Computed values

With r2SCAN, we obtain for RbKZnS (F-43m, cubic) a volume of the conventional unit cell (Z = 4) of 483.6 Å³ and a volume per atom of 30.23 Å³.

Calculations on BaSrCoO4 (P21/m, monoclinic) with r2SCAN+U yield a volume of the conventional unit cell (14 atoms) of 234.5 Å³ and a volume per atom of 16.75 Å³.

With PBE, we obtain for Cs2BaPbI6 (P4/mmm, tetragonal) a cell volume V (Z = 1) of 572.7 Å³.

With PET-MAD-S 1.6+D3(BJ) (machine-learned potential), we obtain for 1T-tin diselenide a volume of the unit cell of 78.24 Å³ and a number of formula units Z of 1.

With HSEsol, we obtain for AgAuI2 (Ibam, orthorhombic) a cell volume of 577.9 Å³, a number of atoms in the cell of 16 and a volume per atom of 36.12 Å³.

Calculations on Hf3TiRh2 (P4/mmm, tetragonal) with PBEsol yield a unit cell volume of 104.9 Å³, a number of formula units Z of 1 and a volume per atom of 17.49 Å³.

Calculations on EuMnO3 (Pnma) with rev-vdW-DF2 yield a unit cell volume (Z = 4) of 222.0 Å³.

Calculations on Ga2AsBi (I-42d) with PET-OMAD-S (machine-learned potential) yield a unit cell volume (Z = 4) of 428.1 Å³.

Calculations on chalcopyrite copper gallium sulfide with r2SCAN yield a unit cell volume of 297.4 Å³, a number of formula units Z of 4 and a volume per atom of 18.59 Å³.

Calculations on TiCu3 (Pm-3m, cubic) with EAM (force field) yield a cell volume of 52.83 Å³, a number of atoms in the cell of 4 and a volume per atom of 13.21 Å³.

Calculations on NdAsO4 (I41/a) with r2SCAN yield a conventional cell volume (24 atoms) of 305.0 Å³.

Calculations on ε-niobium nitride (P63/mmc, hexagonal) with r2SCAN yield a volume of the unit cell (Z = 4) of 86.96 Å³.

With PBEsol, we obtain for Li3CrH6 (C2/m, monoclinic) a unit-cell volume of 160.9 Å³ and a number of atoms in the cell of 20.

Calculations on MgY2Pd3 (P4/mmm) with HSE06 yield a cell volume (6 atoms) of 118.9 Å³ and a volume per atom of 19.82 Å³.

Calculations on BaNb3Te3 (P21/m, monoclinic) with r2SCAN+rVV10 yield a cell volume of 387.5 Å³, a number of atoms in the cell of 14 and a volume per atom of 27.68 Å³.

Calculations on BaAg2Ga3 (P6/mmm, hexagonal) with HSE06 yield a volume of the conventional unit cell (Z = 1) of 130.9 Å³.